Ta3AgSi in Cm; DFT-r2SCAN; total magnetic moment 0.00 μB per formula unit
YRuSn<sub>2</sub> in #63; DFT-PBEsol; magnetic moment per formula unit 0.00 μB